{"compound": "CaCu2Ga2", "space_group": "P4/nmm", "method": "DFT (r2SCAN)", "elastic constant C11 [GPa]": 127, "elastic constant C13 [GPa]": 72.8, "elastic constant C44 [GPa]": 27.3, "elastic constant C66 [GPa]": 27.2}
{"compound": "Mn3Fe", "space_group": "Immm", "method": "DFT (r2SCAN)", "elastic constant C44 [GPa]": 90.4, "elastic constant C55 [GPa]": 115, "elastic constant C66 [GPa]": 121}
{"compound": "BaAl2Te4", "space_group": "P4/nbm", "method": "r2SCAN+rVV10", "elastic constant C11 [GPa]": 40.4, "elastic constant C12 [GPa]": 16.4, "elastic constant C13 [GPa]": 15.9, "elastic constant C33 [GPa]": 65.9, "elastic constant C44 [GPa]": 16.9, "elastic constant C66 [GPa]": 14.4}
{"compound": "SrZn2AlGe", "space_group": "Imm2", "method": "DFT (r2SCAN)", "elastic constant C44 [GPa]": 56.0, "elastic constant C55 [GPa]": 61.5, "elastic constant C66 [GPa]": 43.3}
{"compound": "AgPdTe4", "space_group": "P2/m", "method": "r2SCAN+rVV10", "elastic constant C46 [GPa]": 17.7}
{"compound": "AgBi2SbS5", "space_group": "Cmc21", "method": "r2SCAN+rVV10", "elastic constant C11 [GPa]": 94.6, "elastic constant C12 [GPa]": 20.0, "elastic constant C13 [GPa]": 31.5, "elastic constant C22 [GPa]": 65.8, "elastic constant C23 [GPa]": 24.7, "elastic constant C33 [GPa]": 46.5}
{"compound": "silver fluorosulfonate (AgSO3F)", "space_group": "C2/m", "method": "r2SCAN+rVV10", "remark": "elastically unstable", "elastic constant C11 [GPa]": 29.7, "elastic constant C12 [GPa]": 23.4, "elastic constant C13 [GPa]": 20.9, "elastic constant C22 [GPa]": 42.0, "elastic constant C23 [GPa]": 16.9, "elastic constant C33 [GPa]": 40.1}
{"compound": "aluminium (Al)", "space_group": "P4132", "method": "DFT (r2SCAN)", "elastic constant C11 [GPa]": 102, "elastic constant C12 [GPa]": 70.1, "elastic constant C44 [GPa]": 24.3}
{"compound": "H-type lanthanum pyrosilicate", "method": "DFT (r2SCAN)", "elastic constant C45 [GPa]": 0.0, "elastic constant C46 [GPa]": 6.1, "elastic constant C56 [GPa]": 4.4}
{"compound": "Sc5Rh4Sn", "space_group": "P4/mmm", "method": "DFT (r2SCAN)", "elastic constant C11 [GPa]": 233, "elastic constant C12 [GPa]": 59.8, "elastic constant C13 [GPa]": 77.4, "elastic constant C33 [GPa]": 192, "elastic constant C44 [GPa]": 42.2, "elastic constant C66 [GPa]": 39.1}
{"compound": "Sr3GaAlSi2", "space_group": "Imm2", "method": "DFT (r2SCAN)", "elastic constant C44 [GPa]": 30.0, "elastic constant C55 [GPa]": 31.7, "elastic constant C66 [GPa]": 38.4}
{"compound": "LaAgSe2", "space_group": "P-421m", "method": "r2SCAN+rVV10", "elastic constant C11 [GPa]": 76.4, "elastic constant C12 [GPa]": 51.1, "elastic constant C13 [GPa]": 42.3, "elastic constant C33 [GPa]": 73.9, "elastic constant C44 [GPa]": 17.1, "elastic constant C66 [GPa]": 39.2}
{"compound": "Sc6CoP2", "space_group": "P-62m", "method": "DFT (r2SCAN)", "elastic constant C11 [GPa]": 156, "elastic constant C12 [GPa]": 69.3, "elastic constant C13 [GPa]": 59.5, "elastic constant C33 [GPa]": 134, "elastic constant C44 [GPa]": 66.2}
{"compound": "AgCu2NbSe4", "space_group": "P-42m", "method": "r2SCAN+rVV10", "elastic constant C11 [GPa]": 78.6, "elastic constant C12 [GPa]": 17.2, "elastic constant C13 [GPa]": 14.3, "elastic constant C33 [GPa]": 67.9, "elastic constant C44 [GPa]": 11.5, "elastic constant C66 [GPa]": 20.7}
{"compound": "La8Au2Si", "space_group": "C2/m", "method": "DFT (r2SCAN)", "elastic constant C11 [GPa]": 58.1, "elastic constant C12 [GPa]": 17.4, "elastic constant C13 [GPa]": 25.3, "elastic constant C22 [GPa]": 59.1, "elastic constant C23 [GPa]": 32.8, "elastic constant C33 [GPa]": 56.1}
{"compound": "Ni5Cu4", "space_group": "I4/mmm", "method": "DFT (r2SCAN)", "elastic constant C11 [GPa]": 328, "elastic constant C12 [GPa]": 84.7, "elastic constant C13 [GPa]": 166, "elastic constant C33 [GPa]": 253, "elastic constant C44 [GPa]": 114, "elastic constant C66 [GPa]": 39.9}
{"compound": "Pb3SnTe4", "space_group": "Pm-3m", "method": "r2SCAN+rVV10", "elastic constant C11 [GPa]": 127, "elastic constant C12 [GPa]": 4.2, "elastic constant C44 [GPa]": 15.9}
{"compound": "K2US3", "space_group": "C2/m", "method": "r2SCAN+rVV10", "elastic constant C44 [GPa]": 23.1, "elastic constant C55 [GPa]": 22.8, "elastic constant C66 [GPa]": 25.9, "elastic constant C15 [GPa]": -6.5, "elastic constant C25 [GPa]": 9.1, "elastic constant C35 [GPa]": 1.8}
{"compound": "SrAg2GeS4", "space_group": "I222", "method": "DFT (r2SCAN)", "elastic constant C11 [GPa]": 110, "elastic constant C12 [GPa]": 46.0, "elastic constant C13 [GPa]": 38.0, "elastic constant C22 [GPa]": 57.6, "elastic constant C23 [GPa]": 32.2, "elastic constant C33 [GPa]": 58.3}
{"compound": "Sr2MgZn3In4", "space_group": "P-4m2", "method": "DFT (r2SCAN)", "elastic constant C11 [GPa]": 72.1, "elastic constant C12 [GPa]": 25.4, "elastic constant C13 [GPa]": 41.1, "elastic constant C33 [GPa]": 68.6, "elastic constant C44 [GPa]": 30.0, "elastic constant C66 [GPa]": 28.5}
{"compound": "Sm2AlGe6", "space_group": "C2/m", "method": "DFT (r2SCAN)", "elastic constant C46 [GPa]": 0.6}
{"compound": "CuCo3S8", "space_group": "R-3", "method": "DFT (r2SCAN)", "elastic constant C15 [GPa]": 4.0}
{"compound": "K5BrCl4", "space_group": "C2/m", "method": "r2SCAN+rVV10", "elastic constant C46 [GPa]": -6.4}
{"compound": "Sr2MgWN4", "space_group": "Pmmn", "method": "DFT (r2SCAN)", "remark": "elastically unstable", "elastic constant C44 [GPa]": -31.9, "elastic constant C55 [GPa]": 30.7, "elastic constant C66 [GPa]": 58.7}